compound  functional  theoretical density [g/cm³]  energy above the convex hull of competing phases [meV/atom]  atomization energy per atom [eV/atom]  measured
pretulite (scandium orthophosphate)  r²SCAN  3.70  -151  6.28  density = 3.7 g/cm³ (tetragonal)